Within first-order quasi-harmonic phonons in HSE06 (with r²SCAN's k-mesh correction), Si3PON5 (P21) is found to have a Reuss bound on the bulk modulus at 300 K calculated with the HSE06 hybrid functional of 147.8 GPa, a mean linear thermal expansion coefficient from 300 to 1000 K calculated with HSE06 of 2.5 10⁻⁶/K, a coefficient of linear thermal expansion α_L at 300 K, averaged over directions (HSE06 hybrid functional) of 1.1 10⁻⁶/K, an average Grüneisen parameter at 300 K (HSE06) of 0.25, an isobaric molar heat capacity at 300 K using the HSE06 hybrid functional of 134 J/(mol K) and a rate of pressure rise with temperature at constant volume (HSE06, 300 K) of 0.47 MPa/K.

InO6Y3 (R-3) was studied in first-order quasi-harmonic phonons in HSE06 (with r²SCAN's k-mesh correction), where its Reuss bound on the bulk modulus at 300 K calculated with the HSE06 hybrid functional equals 148.2 GPa, its mean linear thermal expansion coefficient from 300 to 1000 K calculated with HSE06 equals 7.7 10⁻⁶/K, its coefficient of linear thermal expansion α_L at 300 K, averaged over directions (HSE06 hybrid functional) equals 6.5 10⁻⁶/K, its average Grüneisen parameter at 300 K (HSE06) equals 1.26, its isobaric molar heat capacity at 300 K using the HSE06 hybrid functional equals 204 J/(mol K) and its rate of pressure rise with temperature at constant volume (HSE06, 300 K) equals 2.91 MPa/K.

ordered Ga0.2Al0.8Sb (Imm2) was studied in first-order quasi-harmonic phonons in HSE06 (with r²SCAN's k-mesh correction), where its Reuss bound on the bulk modulus at 300 K calculated with the HSE06 hybrid functional equals 54.7 GPa, its average Grüneisen parameter at 300 K (HSE06) equals 0.52, its isobaric molar heat capacity at 300 K using the HSE06 hybrid functional equals 45.8 J/(mol K), its rate of pressure rise with temperature at constant volume (HSE06, 300 K) equals 0.68 MPa/K, its quasi-harmonic atomic volume at 300 K (HSE06) equals 29.46 Å³ per atom and its absolute ratio of negative- to positive-Grüneisen mode contributions to thermal expansion at 300 K (HSE06) equals 34 %.

zinc blende aluminum arsenide (AlAs) was studied in first-order quasi-harmonic phonons in HSE06 (with r²SCAN's k-mesh correction), where its Reuss bound on the bulk modulus at 300 K calculated with the HSE06 hybrid functional equals 74.2 GPa, its mean linear thermal expansion coefficient from 300 to 1000 K calculated with HSE06 equals 4.8 10⁻⁶/K, its coefficient of linear thermal expansion α_L at 300 K, averaged over directions (HSE06 hybrid functional) equals 4.0 10⁻⁶/K, its average Grüneisen parameter at 300 K (HSE06) equals 0.57, its isobaric molar heat capacity at 300 K using the HSE06 hybrid functional equals 44.0 J/(mol K) and its rate of pressure rise with temperature at constant volume (HSE06, 300 K) equals 0.91 MPa/K. Experiment gives it a bulk modulus of 77.2 GPa, a linear thermal expansion coefficient of 5.2 10⁻⁶/K (300 K), a Grüneisen parameter of 0.66 (high-temperature value, thermal expansion) and a heat capacity of 46 J/(mol K) (single crystal).

Within first-order quasi-harmonic phonons in HSE06 (with r²SCAN's k-mesh correction), MgNb2O6 (Pbcn) is found to have a Reuss bound on the bulk modulus at 300 K calculated with the HSE06 hybrid functional of 142.3 GPa, a mean linear thermal expansion coefficient from 300 to 1000 K calculated with HSE06 of 8.3 10⁻⁶/K, a coefficient of linear thermal expansion α_L at 300 K, averaged over directions (HSE06 hybrid functional) of 6.8 10⁻⁶/K, an average Grüneisen parameter at 300 K (HSE06) of 1.10, an isobaric molar heat capacity at 300 K using the HSE06 hybrid functional of 167.4 J/(mol K) and a rate of pressure rise with temperature at constant volume (HSE06, 300 K) of 2.96 MPa/K.

Within first-order quasi-harmonic phonons in HSE06 (with r²SCAN's k-mesh correction), LaYO2(O2) (Cm) is found to have a Reuss bound on the bulk modulus at 300 K calculated with the HSE06 hybrid functional of 133.1 GPa, a mean linear thermal expansion coefficient from 300 to 1000 K calculated with HSE06 of 10.8 10⁻⁶/K, a coefficient of linear thermal expansion α_L at 300 K, averaged over directions (HSE06 hybrid functional) of 9.7 10⁻⁶/K, an average Grüneisen parameter at 300 K (HSE06) of 1.66, an isobaric molar heat capacity at 300 K using the HSE06 hybrid functional of 123.6 J/(mol K) and a rate of pressure rise with temperature at constant volume (HSE06, 300 K) of 3.95 MPa/K.

ordered Ga0.25Al0.75As (P-43m) was studied in first-order quasi-harmonic phonons in HSE06 (with r²SCAN's k-mesh correction), where its Reuss bound on the bulk modulus at 300 K calculated with the HSE06 hybrid functional equals 73.3 GPa, its coefficient of linear thermal expansion α_L at 300 K, averaged over directions (HSE06 hybrid functional) equals 4.6 10⁻⁶/K, its average Grüneisen parameter at 300 K (HSE06) equals 0.64, its isobaric molar heat capacity at 300 K using the HSE06 hybrid functional equals 44.6 J/(mol K), its rate of pressure rise with temperature at constant volume (HSE06, 300 K) equals 1.02 MPa/K and its quasi-harmonic atomic volume at 300 K (HSE06) equals 23.04 Å³ per atom.

Within first-order quasi-harmonic phonons in HSE06 (with r²SCAN's k-mesh correction), ordered Mg0.5Zn0.5O (P3m1) is found to have a Reuss bound on the bulk modulus at 300 K calculated with the HSE06 hybrid functional of 129.9 GPa, a mean linear thermal expansion coefficient from 300 to 1000 K calculated with HSE06 of 6.6 10⁻⁶/K, a coefficient of linear thermal expansion α_L at 300 K, averaged over directions (HSE06 hybrid functional) of 4.8 10⁻⁶/K, an average Grüneisen parameter at 300 K (HSE06) of 0.71, an isobaric molar heat capacity at 300 K using the HSE06 hybrid functional of 38.4 J/(mol K) and a rate of pressure rise with temperature at constant volume (HSE06, 300 K) of 1.87 MPa/K.